DFT results

When tetragonal BaCaOSe [#123] is calculated with GGA-PBE, the unit cell volume (4 atoms) is 102.2 Å³.
When RuPt2CuAl2 [P-4m2] is calculated with r²SCAN, the unit cell volume is 99.58 Å³ and the number of atoms in the cell is 6.
When triclinic C8H6I4 [#2] is calculated with HSE06+D3(BJ), the cell volume is 293.4 Å³ and the number of atoms in the cell is 18.
We ran GGA-PBEsol on tetragonal LaCoNiAs2 [#129] and found that its cell volume V (Z = 2) is 163.1 Å³.
When tetragonal RbF [#141] is calculated with r2SCAN+rVV10, the volume of the unit cell is 343.8 Å³ and the number of formula units Z is 8.
We ran MACE-MPA-0 (machine-learned potential) on monoclinic Al2NbSbO8 [#8] and found that its conventional cell volume (Z = 2) is 293.5 Å³.
We ran DFT-LDA on tetragonal ZrGeTe [#129] and found that its volume of the conventional unit cell (6 atoms) is 125.8 Å³.
When orthorhombic Ga2AlP3 [#21] is calculated with GGA-PBE, the volume of the conventional unit cell (Z = 4) is 500.5 Å³.
We ran PET-MAD-S 1.6 (machine-learned potential) on orthorhombic Ag [#63] and found that its conventional cell volume is 69.88 Å³ and its number of atoms in the cell is 4.
We ran r²SCAN on tetragonal WFeAl [#107] and found that its unit cell volume is 80.70 Å³, its number of formula units Z is 2 and its volume per atom is 13.45 Å³.
We ran SevenNet-l3i5 (machine-learned potential) on Ca2In2O5 [Pmm2] and found that its volume of the unit cell is 144.9 Å³ and its number of atoms in the cell is 9.
We ran MACE-MPA-0+D3(BJ) (machine-learned potential) on monoclinic La2ScInO6 [#14] and found that its unit cell volume (20 atoms) is 274.2 Å³ and its volume per atom is 13.71 Å³.
When orthorhombic Zr2VGe6 [#21] is calculated with GGA-PBEsol, the volume of the conventional unit cell (18 atoms) is 297.6 Å³.
When Hf2Zr3O10 [R-3m] is calculated with MACE-MPA-0 (machine-learned potential), the cell volume V (hexagonal axes) is 504.7 Å³ and the number of atoms in the cell is 45.
When orthorhombic ordered In0.875Al0.125As [#25] is calculated with GGA-PBEsol, the unit cell volume (16 atoms) is 440.6 Å³.
We ran GGA-PBEsol on rhombohedral IrCo3Ag [#160] and found that its volume of the conventional unit cell (hexagonal axes) is 189.2 Å³ and its number of formula units Z is 3.
When tetragonal Zr4C5 [#87] is calculated with HSE, the conventional cell volume (Z = 2) is 256.9 Å³.
We ran r²SCAN on monoclinic Ba2Mg3H10 [#12] and found that its unit-cell volume (Z = 4) is 760.8 Å³ and its volume per atom is 12.68 Å³.
We ran HSE12 on hexagonal HfNi6Al [#187] and found that its unit cell volume (Z = 1) is 94.22 Å³.
We ran r²SCAN on Sc4AsP2Te [Cmmm] and found that its unit-cell volume is 333.0 Å³ and its number of atoms in the cell is 16.
We ran PET-OMAD-S (machine-learned potential) on hexagonal SiSn [#194] and found that its unit cell volume is 214.7 Å³, its number of formula units Z is 4 and its volume per atom is 26.83 Å³.
When CaLaPdZn2 [Imm2] is calculated with HSE, the volume of the conventional unit cell (10 atoms) is 231.1 Å³.
When tetragonal PrFe2Si2 [#139] is calculated with GGA-PBE, the unit cell volume is 159.9 Å³, the number of atoms in the cell is 10 and the volume per atom is 15.99 Å³.
We ran WC on tetragonal Lu2SbPO8 [#111] and found that its conventional cell volume is 135.5 Å³ and its number of formula units Z is 1.
When rhombohedral TlCu3O2 [#166] is calculated with GGA-PBE, the conventional cell volume (hexagonal axes, 18 atoms) is 316.2 Å³.
We ran BEEF-vdW on Sc3Hf2NbIr6 [Cmmm] and found that its unit cell volume (Z = 2) is 410.3 Å³.
We ran PET-MAD-S 1.6+D3(BJ) (machine-learned potential) on orthorhombic YScAl2N4 [#25] and found that its conventional cell volume (8 atoms) is 84.90 Å³ and its volume per atom is 10.61 Å³.
We ran r²SCAN on rhombohedral Er2Rh5Zn3 [#166] and found that its unit cell volume (hexagonal axes) is 463.8 Å³ and its number of atoms in the cell is 30.
We ran revTPSS on hexagonal Y3Ir2AgIn3 [#189] and found that its unit cell volume is 191.5 Å³, its number of atoms in the cell is 9 and its volume per atom is 21.28 Å³.
When orthorhombic Ta4Ga2N [#55] is calculated with PET-MAD-S 1.6 (machine-learned potential), the unit-cell volume (Z = 2) is 214.5 Å³.
When Cs2Al2O3F2 [C2/m] is calculated with r²SCAN, the unit-cell volume is 667.8 Å³ and the number of atoms in the cell is 36.
We ran GGA-PBEsol on CdHgZnS3 [P21] and found that its unit cell volume (12 atoms) is 274.4 Å³ and its volume per atom is 22.87 Å³.